{"formula": "monoclinic C3H6AuIN2S", "sg": "P21/c", "xc": "r2SCAN+rVV10", "bulk modulus divided by modulus of rigidity": 2.22, "vl [km/s]": 2.44, "transverse acoustic velocity [km/s]": 1.30, "average sound velocity [km/s]": 1.45, "Debye temperature (ΘD) [K]": 184, "κ_min [W/m-K]": 0.51}